Computed values

At the r2SCAN with HSE06 band edges level, Nd substituting for Ga in GaAl₃N₄ (space group P4̄3m, #215) shows a number of unpaired spins in the +1 charge state (4f electrons not counted) of 1 and a number of unpaired spins in the 0 charge state (4f electrons not counted) of 0.00.